DFT results

When orthorhombic CaH4Pd2Sr [Pmma] is calculated with r²SCAN, the ΔHf is -0.57 eV per atom.
We ran r2SCAN+rVV10 on trigonal HfLiS2 [P-3m1] and found that its ΔHf is -1.72 eV per atom.
We ran r²SCAN on chalcopyrite zinc germanium arsenide [I-42d] and found that its ΔHf is -0.23 eV per atom. In experiments on it, the formation enthalpy is -73.2 kJ/mol, or -0.19 eV/atom.
We ran HSEsol on tetragonal HgSiTe4Tl2 [I-42m] and found that its ΔHf is -0.26 eV per atom.
When cubic fluoroperovskite BeF3Rb is calculated with PBE, the ΔHf is -2.67 eV per atom.
When Cs4Ra2SnAs4 [Cc] is calculated with r2SCAN+rVV10, the ΔHf is -0.81 eV per atom.
When orthorhombic Cl8Fe3O2Tl3 [Fmm2] is calculated with r2SCAN+U+rVV10, the ΔHf is -1.19 eV per atom.
When tetragonal GeTeTh [I4/mmm] is calculated with r2SCAN+rVV10, the ΔHf is -1.15 eV per atom.
We ran r²SCAN on cubic LaO6OsTi [F-43m] and found that its ΔHf is -2.58 eV per atom.
We ran r²SCAN on monoclinic KSbSe2 [Cc] and found that its ΔHf is -0.75 eV per atom.
When monoclinic Be2Cl6Mg [P21/c] is calculated with r2SCAN+rVV10, the ΔHf is -1.85 eV per atom.
We ran HSE06 on orthorhombic AsCaLi [Pnma] and found that its ΔHf is -1.17 eV per atom.
When rhombohedral barium disilicide (BaSi2) [R-3m] is calculated with PBE, the ΔHf is -0.23 eV per atom. Experiment gives BaSi2 (Pnma) a formation enthalpy of -36.6 kcal/mol (298 K).
We ran r²SCAN on hexagonal Ge4Mn6Sb2Sc [P6/mmm] and found that its ΔHf is -0.17 eV per atom.
When tetragonal CuSb2Y [P4/nmm] is calculated with r²SCAN, the ΔHf is -0.70 eV per atom.
When tetragonal Be4S5Zn [I-4m2] is calculated with HSE06, the ΔHf is -1.13 eV per atom.